According to SG4, ZnCu$_{3}$Sc$_{2}$ (P$\bar{3}$m1) has a volume of the unit cell of 90.97 Å³ and a number of atoms in the cell of 6. At the MS0 level, AlGaBSb$_{3}$ (Cm) shows a volume of the unit cell (12 atoms) of 302.2 Å³ and a volume per atom of 25.18 Å³. According to HSE06 hybrid DFT, AlLa$_{2}$SrC (P4/mmm) has a unit cell volume of 145.2 Å³, a number of atoms in the cell of 5 and a volume per atom of 29.04 Å³. At the B3LYP level, Ba2EuSbO6 (Fm-3m) shows a cell volume V of 631.2 Å³ and a number of atoms in the cell of 40. At the r2SCAN meta-GGA level, CsAu (caesium auride) (P6$_{3}$/mmc) shows a volume of the conventional unit cell of 161.7 Å³, a number of formula units Z of 2 and a volume per atom of 40.42 Å³. According to r²SCAN+rVV10, C14H13ClN2PdS (P-1) has a unit cell volume of 656.6 Å³ and a number of atoms in the cell of 64. At the r2SCAN meta-GGA level, SnCdNi$_{2}$La$_{4}$ (Pmc2$_{1}$) shows a cell volume V (16 atoms) of 451.8 Å³. At the DFT (PBEsol) level, Ag$_{2}$BaGeS$_{4}$ (I222) shows a conventional cell volume of 365.3 Å³ and a number of formula units Z of 2.